Calculated properties

We ran r²SCAN on NdCrGe3 in P63/mmc (remark: metallic, and in good metals electrons carry most of the heat) and found that its K/μ is 1.58, its longitudinal wave velocity is 4.61 km s⁻¹, its shear wave velocity is 2.70 km s⁻¹, its mean acoustic wave velocity is 3.00 km s⁻¹, its θ_D is 333 K and its minimum lattice thermal conductivity κ_min is 0.78 W/m·K.
When Y5AsTe5 in C2/m is calculated with r²SCAN+rVV10 (remark: metallic, and in good metals electrons carry most of the heat), the K/μ is 1.58, the longitudinal wave velocity is 4.23 km s⁻¹, the shear wave velocity is 2.48 km s⁻¹, the mean acoustic wave velocity is 2.75 km s⁻¹, the θ_D is 263 K and the minimum lattice thermal conductivity κ_min is 0.53 W/m·K.
We ran r²SCAN on GaMg2PN4 in Pmn21 and found that its K/μ is 1.89, its longitudinal wave velocity is 8.66 km s⁻¹, its shear wave velocity is 4.83 km s⁻¹, its mean acoustic wave velocity is 5.37 km s⁻¹, its θ_D is 720 K and its minimum lattice thermal conductivity κ_min is 2.1 W/m·K.
When PuTe3 (plutonium telluride) in Cmcm is calculated with r²SCAN+rVV10 (remark: metallic, and in good metals electrons carry most of the heat), the K/μ is 1.86, the longitudinal wave velocity is 2.99 km s⁻¹, the shear wave velocity is 1.68 km s⁻¹, the mean acoustic wave velocity is 1.87 km s⁻¹, the θ_D is 178 K and the minimum lattice thermal conductivity κ_min is 0.36 W/m·K.
We ran r²SCAN on the Sr-Ag-Zn compound SrAg2Zn4 in I4/mmm (remark: metallic, and in good metals electrons carry most of the heat) and found that its K/μ is 2.48, its longitudinal wave velocity is 3.86 km s⁻¹, its shear wave velocity is 1.98 km s⁻¹, its mean acoustic wave velocity is 2.21 km s⁻¹, its θ_D is 250 K and its minimum lattice thermal conductivity κ_min is 0.63 W/m·K.
We ran r²SCAN on PrNiZn in P-62m (remark: metallic, and in good metals electrons carry most of the heat) and found that its K/μ is 2.86, its longitudinal wave velocity is 3.96 km s⁻¹, its shear wave velocity is 1.93 km s⁻¹, its mean acoustic wave velocity is 2.17 km s⁻¹, its θ_D is 241 K and its minimum lattice thermal conductivity κ_min is 0.61 W/m·K.
When ZnTiS3O12 in R3c is calculated with r²SCAN, the K/μ is 2.06, the longitudinal wave velocity is 6.26 km s⁻¹, the shear wave velocity is 3.40 km s⁻¹, the mean acoustic wave velocity is 3.79 km s⁻¹, the θ_D is 474 K and the minimum lattice thermal conductivity κ_min is 1.3 W/m·K.
When Hf3Zr3CoSb2 (hafnium zirconium cobalt antimonide) in P-62m is calculated with r²SCAN (remark: metallic, and in good metals electrons carry most of the heat), the K/μ is 1.66, the longitudinal wave velocity is 4.84 km s⁻¹, the shear wave velocity is 2.80 km s⁻¹, the mean acoustic wave velocity is 3.11 km s⁻¹, the θ_D is 336 K and the minimum lattice thermal conductivity κ_min is 0.77 W/m·K.
We ran r²SCAN on SrCu(OH)4·H2O in P2/c and found that its K/μ is 2.24, its longitudinal wave velocity is 4.64 km s⁻¹, its shear wave velocity is 2.46 km s⁻¹, its mean acoustic wave velocity is 2.74 km s⁻¹, its θ_D is 383 K and its minimum lattice thermal conductivity κ_min is 1.2 W/m·K.
When demicheleite-(Cl) (BiSCl) is calculated with r²SCAN+rVV10, the K/μ is 2.19, the longitudinal wave velocity is 2.66 km s⁻¹, the shear wave velocity is 1.42 km s⁻¹, the mean acoustic wave velocity is 1.58 km s⁻¹, the θ_D is 160 K and the minimum lattice thermal conductivity κ_min is 0.35 W/m·K.
When ZnNiScO4 (zinc nickel scandium oxide) in C2/c is calculated with r²SCAN+U, the K/μ is 2.49, the longitudinal wave velocity is 7.15 km s⁻¹, the shear wave velocity is 3.66 km s⁻¹, the mean acoustic wave velocity is 4.10 km s⁻¹, the θ_D is 551 K and the minimum lattice thermal conductivity κ_min is 1.6 W/m·K.
When MoTe2 in P-6m2 is calculated with r²SCAN+rVV10, the K/μ is 1.78, the longitudinal wave velocity is 2.98 km s⁻¹, the shear wave velocity is 1.69 km s⁻¹, the mean acoustic wave velocity is 1.87 km s⁻¹, the θ_D is 188 K and the minimum lattice thermal conductivity κ_min is 0.40 W/m·K.
When Mn5Fe in Cmmm is calculated with r²SCAN (remark: metallic, and in good metals electrons carry most of the heat), the K/μ is 1.40, the longitudinal wave velocity is 4.83 km s⁻¹, the shear wave velocity is 2.92 km s⁻¹, the mean acoustic wave velocity is 3.23 km s⁻¹, the θ_D is 404 K and the minimum lattice thermal conductivity κ_min is 1.0 W/m·K.
We ran r²SCAN+U on FeW3P6O24 in P1 and found that its K/μ is 1.53, its longitudinal wave velocity is 5.19 km s⁻¹, its shear wave velocity is 3.06 km s⁻¹, its mean acoustic wave velocity is 3.40 km s⁻¹, its θ_D is 422 K and its minimum lattice thermal conductivity κ_min is 1.1 W/m·K.
When TiAs2O7 in C2/c is calculated with r²SCAN, the K/μ is 1.65, the longitudinal wave velocity is 6.39 km s⁻¹, the shear wave velocity is 3.70 km s⁻¹, the mean acoustic wave velocity is 4.10 km s⁻¹, the θ_D is 525 K and the minimum lattice thermal conductivity κ_min is 1.4 W/m·K.
When CaGa2Te4 (calcium gallium telluride) in I-4 is calculated with r²SCAN+rVV10, the K/μ is 2.16, the longitudinal wave velocity is 2.78 km s⁻¹, the shear wave velocity is 1.49 km s⁻¹, the mean acoustic wave velocity is 1.66 km s⁻¹, the θ_D is 155 K and the minimum lattice thermal conductivity κ_min is 0.31 W/m·K.
We ran r²SCAN on the Ba-Sr-Al compound BaSrAl in I4mm (remark: metallic, and in good metals electrons carry most of the heat) and found that its K/μ is 1.52, its longitudinal wave velocity is 3.10 km s⁻¹, its shear wave velocity is 1.83 km s⁻¹, its mean acoustic wave velocity is 2.03 km s⁻¹, its θ_D is 174 K and its minimum lattice thermal conductivity κ_min is 0.31 W/m·K.
We ran r²SCAN+U on ZnMn3F8 in C222 and found that its K/μ is 2.87, its longitudinal wave velocity is 4.48 km s⁻¹, its shear wave velocity is 2.18 km s⁻¹, its mean acoustic wave velocity is 2.45 km s⁻¹, its θ_D is 299 K and its minimum lattice thermal conductivity κ_min is 0.83 W/m·K.
We ran r²SCAN on the Mn-Ni-Au compound MnNiAu in Cmcm (remark: metallic, and in good metals electrons carry most of the heat) and found that its K/μ is 2.41, its longitudinal wave velocity is 4.33 km s⁻¹, its shear wave velocity is 2.24 km s⁻¹, its mean acoustic wave velocity is 2.51 km s⁻¹, its θ_D is 309 K and its minimum lattice thermal conductivity κ_min is 0.84 W/m·K.
We ran r²SCAN on the La-In-Sn compound La2In3Sn3 in Pmmm (remark: metallic, and in good metals electrons carry most of the heat) and found that its K/μ is 2.20, its longitudinal wave velocity is 3.52 km s⁻¹, its shear wave velocity is 1.87 km s⁻¹, its mean acoustic wave velocity is 2.09 km s⁻¹, its θ_D is 206 K and its minimum lattice thermal conductivity κ_min is 0.44 W/m·K.
When the Ni-Ru-Al compound Ni9RuAl2 in P4/mmm is calculated with r²SCAN (remark: metallic, and in good metals electrons carry most of the heat), the K/μ is 2.06, the longitudinal wave velocity is 6.30 km s⁻¹, the shear wave velocity is 3.42 km s⁻¹, the mean acoustic wave velocity is 3.82 km s⁻¹, the θ_D is 508 K and the minimum lattice thermal conductivity κ_min is 1.5 W/m·K.
We ran r²SCAN on the Nb-Mo-Ga compound Nb6Mo5Ga in Immm (remark: metallic, and in good metals electrons carry most of the heat) and found that its K/μ is 2.68, its longitudinal wave velocity is 5.87 km s⁻¹, its shear wave velocity is 2.93 km s⁻¹, its mean acoustic wave velocity is 3.29 km s⁻¹, its θ_D is 383 K and its minimum lattice thermal conductivity κ_min is 1.0 W/m·K.
We ran r²SCAN on the Sr-Cu-Zn compound SrCu3Zn in Imma (remark: metallic, and in good metals electrons carry most of the heat) and found that its K/μ is 2.59, its longitudinal wave velocity is 4.03 km s⁻¹, its shear wave velocity is 2.04 km s⁻¹, its mean acoustic wave velocity is 2.28 km s⁻¹, its θ_D is 255 K and its minimum lattice thermal conductivity κ_min is 0.64 W/m·K.
When the Ti-Au-Sn compound Ti3Au4Sn4 in I-42m is calculated with r²SCAN, the K/μ is 2.94, the longitudinal wave velocity is 4.05 km s⁻¹, the shear wave velocity is 1.96 km s⁻¹, the mean acoustic wave velocity is 2.20 km s⁻¹, the θ_D is 232 K and the minimum lattice thermal conductivity κ_min is 0.56 W/m·K.